Computed values

crystal	space group	method	result
GeBiIn3Te7	P3m1, #156	rVV10	unit cell volume 390.9 Å³; number of formula units Z 1
CoPtCu	Imm2, #44	PET-OMat-S (machine-learned potential)	unit cell volume 77.80 Å³; number of atoms in the cell 6
LiNbO3-type MgTiO3	R3c	LDA+U	unit cell volume (hexagonal axes, 30 atoms) 297.4 Å³
ordered AlAs0.75P0.25	P-43m, #215	PBE	unit cell volume (8 atoms) 182.8 Å³
lanthanum sulfobromide	Pbca, #61	HSE06+D3	unit cell volume 677.0 Å³; number of formula units Z 8
Pt3SiGe4	Pm, #6	r2SCAN	unit cell volume 142.2 Å³; number of atoms in the cell 8
KNa4LiAlAs3	P-1, #2	r2SCAN	unit cell volume (Z = 2) 470.6 Å³
Zr13Fe2	P-1, #2	r2SCAN	unit cell volume 323.1 Å³; number of formula units Z 1